Calculated properties

Formula & Symmetry & System & Theory & Isomer shift against CaSnO3 or SnO2 (Sn) [mm/s] & Quadrupole splitting (Sn) [mm/s] & Field gradient Vzz (Sn) [×10²¹ V/m²] & Field gradient's asymmetry (Sn) \\
\hline
ZrSnGe & Cmcm & 119Sn Mössbauer spectrum & DFT-r2SCAN & 1.85 & 1.09 & -13.2 & 0.06 \\